cubic Ag(100) deposited on monoclinic LaVO4(010), coincidence cell 3 by r²SCAN+rVV10 (remark: this method failed a lab check: work of separation) => work of separation 0.540 J/m²
Cu(111) in contact with SrO(001) by r²SCAN+rVV10 (remark: this method failed a lab check: a work of adhesion's change between two substrates) => work of separation 0.820 J/m², work of adhesion (at most twice the metal's surface energy) 0.817 J/m², contact angle 124 degrees
cubic NaCl(110) deposited on cubic Rb3AuO(110), coincidence cell 2 by r²SCAN+rVV10 => work of separation 0.447 J/m², shortest distance across 2.17 Å, interface dipole 1.48 eV
cubic SrHg(110) deposited on orthorhombic InOF(100) by r²SCAN+rVV10 (remark: this method failed a lab check: work of separation) => work of separation 2.19 J/m²
cubic TaIr3(111) deposited on rhombohedral MoS2(0001) by r²SCAN+rVV10 (remark: this method failed a lab check: work of separation) => work of separation 1.54 J/m²
rhombohedral RbTbSe2(10-14) deposited on cubic NbRuSb(110) by r²SCAN+rVV10 => work of separation 0.98 J/m², shortest distance across 2.61 Å, interface dipole -1.04 eV
cubic TmTl(111) deposited on monoclinic Ag2SiS3(10-1) by r²SCAN+rVV10 (remark: this method failed a lab check: work of separation) => work of separation 1.43 J/m²
Sn(100) in contact with Sn-ended Ti2SnC(0001) by r²SCAN+rVV10 => work of separation 1.27 J/m², work of adhesion (at most twice the metal's surface energy) 1.19 J/m², contact angle 0 degrees, spacing 2.84 Å
tetragonal SrGa4(103) deposited on hexagonal Ru(10-10) by r²SCAN+rVV10 => work of separation 3.11 J/m², shortest distance across 2.49 Å, contact potential -0.866 eV
cubic HfMo2(100) deposited on cubic Al(100) by r²SCAN+rVV10 => work of separation 4.15 J/m², shortest distance across 2.57 Å, contact potential -0.527 eV
Fm-3m Ag(100) on Fm-3m ScS(100) by r²SCAN+rVV10 => work of separation 1.15 J/m², shortest distance across 2.65 Å, contact potential 1.67 eV
cubic Pt(100) deposited on tetragonal Hf3Te2(001) by r²SCAN+rVV10 => work of separation 1.58 J/m², shortest distance across 2.56 Å, contact potential 1.75 eV
cubic Au(111) deposited on orthorhombic MgB4(100) by r²SCAN+rVV10 (remark: this method failed a lab check: work of separation) => work of separation 1.63 J/m²
hexagonal SrP(10-10) deposited on monoclinic Gd3BiO3(100) by r²SCAN+rVV10 => work of separation 1.07 J/m², shortest distance across 2.37 Å, interface dipole -0.434 eV
trigonal Ta2C(10-10) deposited on monoclinic Ba2TiO4(010) by r²SCAN+rVV10 (remark: this method failed a lab check: work of separation) => work of separation 1.68 J/m²
I4/mmm Sr4As2O(001) on Fd-3m Si(100) by r²SCAN+rVV10 => work of separation 1.21 J/m², shortest distance across 2.37 Å, interface dipole -1.93 eV
cubic Fe(100) deposited on cubic TiC(100) by r²SCAN+rVV10 => work of separation 3.14 J/m², shortest distance across 2.01 Å, contact potential -0.581 eV
cubic ZrRu(110) deposited on hexagonal Si3N4(10-10) by r²SCAN+rVV10 (remark: this method failed a lab check: work of separation) => work of separation 3.54 J/m²
cubic Li2S(111) deposited on cubic CaS(100) by r²SCAN+rVV10 => work of separation 0.417 J/m², shortest distance across 2.48 Å, interface dipole -0.312 eV
2L-YOCl by r²SCAN+rVV10 => work of separation 0.205 J/m², shear stiffness 10.1 GPa/nm, gap between the layers' outermost nuclei 3.002 Å
cubic SrPd2(111) deposited on cubic CoSi2(111) by r²SCAN+rVV10 => work of separation 2.26 J/m², shortest distance across 2.26 Å, contact potential -2.38 eV
cubic Al(111) deposited on rhombohedral Y6WO12(10-11) by r²SCAN+rVV10 (remark: this method failed a lab check: work of separation) => work of separation 1.38 J/m²
cubic HfPdSn(110) deposited on cubic GaAs(110) by r²SCAN+rVV10 => work of separation 1.75 J/m², shortest distance across 2.44 Å, interface dipole -0.116 eV
cubic NbRuSb(110) deposited on monoclinic Cu2SiSe3(010) by r²SCAN+rVV10 => work of separation 1.81 J/m², shortest distance across 2.32 Å, interface dipole -0.805 eV
orthorhombic LaRh(010) deposited on cubic SrO(100) by r²SCAN+rVV10 (remark: this method failed a lab check: work of separation) => work of separation 0.705 J/m²
cubic SrN2O6(111) deposited on hexagonal MoS2(0001) by r²SCAN+rVV10 => work of separation 0.199 J/m², shortest distance across 3.07 Å, interface dipole 0.000137 eV
R3m GeTe(11-20) on I41/amd HfSiO4(100) by r²SCAN+rVV10 => work of separation 0.697 J/m², shortest distance across 2.05 Å, interface dipole 0.135 eV
cubic Al(111) deposited on cubic Nb3Te(111) by r²SCAN+rVV10 => work of separation 3.21 J/m², shortest distance across 2.71 Å, contact potential 0.47 eV
cubic CuI(110) deposited on tetragonal AlInAs2(100) [zincblende (110)] by r²SCAN+rVV10 => work of separation 1.03 J/m², shortest distance across 2.31 Å, interface dipole -0.360 eV
Sb(0001) in contact with Sc2O3(110) by r²SCAN+rVV10 (remark: this method failed a lab check: a work of adhesion's change between two substrates) => work of separation 0.48 J/m², work of adhesion (at most twice the metal's surface energy) 0.48 J/m², contact angle 54 degrees
orthorhombic NiB(010) deposited on hexagonal MoN(10-10) by r²SCAN+rVV10 => work of separation 3.06 J/m², shortest distance across 1.88 Å, contact potential 0.791 eV
rhombohedral Sb2TeSe2(0001) deposited on rhombohedral AlF3(01-12) by r²SCAN+rVV10 => work of separation 0.20 J/m², shortest distance across 3.12 Å